Simulation summary

Formula & Space group & Method & Remark & Net moment [μB/formula unit] \\
\hline
Li$_{3}$CoO (lithium cobalt oxide) & R-3m, #166 & vdW-DF2 & another spin order may be lower & 1.99 \\
Zn$_{2}$SiS$_{4}$ & I-4, #82 & r2SCAN & - & 0.00 \\
AgMnPuO6 & P-31c & r2SCAN & - & 4.00 \\
Mo-Mn-Ga compound MoMn$_{2}$Ga & P4/mmm, #123 & WC & doubtful & 3.84 \\
Ba$_{2}$PbSbO$_{6}$ & R-3, #148 & r2SCAN & - & 0.00 \\
Fe$_{2}$SnGe (iron tin germanide) & P6/mmm, #191 & r2SCAN & - & 0.0 \\
LiCuVO4 & Imma & PBE+D3 & in its own antiferromagnetic order & 0.00 \\
Li3SbO4 & Cmmm & r2SCAN & - & 0.00 \\
B2 CoFe & - & PBEsol & - & 4.53 \\
Cd$_{2}$MnI$_{5}$Cl & Cm, #8 & LDA+U & another spin order may be lower & 5.00 \\
NbNi$_{2}$B$_{2}$ (niobium nickel boride) & I4/mmm, #139 & r2SCAN & the magnetic order is undecided & 0.00 \\
P12O25 & P21/m & r2SCAN+rVV10 & - & 0.00 \\
Li$_{3}$PtH$_{6}$ (lithium platinum hydride) & P-3m1, #164 & r2SCAN & - & 0.00 \\
IrCo2 & P-3m1 & PBEsol & - & 0.00 \\
BaAl$_{2}$S$_{4}$ (barium aluminum sulfide) & Cccm, #66 & r2SCAN & - & 0.00 \\
IrFeBi$_{2}$O$_{8}$ (iridium iron bismuth oxide) & Cmmm, #65 & OFR2 & - & 5.28 \\
In$_{8}$Ga$_{8}$Al$_{16}$O$_{47}$Te & P1, #1 & HSE06 & - & 0.00 \\
γ-TeO$_{2}$ & - & HSE06 & - & 0.00 \\
ScAlSe3 & R3m, #160 & r2SCAN+rVV10 & - & 0.00 \\
Sr2Cr2O5 & Pmmm & optPBE-vdW & another spin order may be lower & 4.75 \\
CsCeCuTe$_{3}$ (cesium cerium copper telluride) & Cmcm, #63 & PBE & - & 0.00 \\
NaGa3Ge & I4mm & r2SCAN+rVV10 & - & 0.00 \\
SnTcBr6 & C2/m & r2SCAN+rVV10 & - & 0.00 \\
La$_{5}$Ge$_{2}$Sb$_{2}$ & Cmce, #64 & r2SCAN+rVV10 & - & 0.71 \\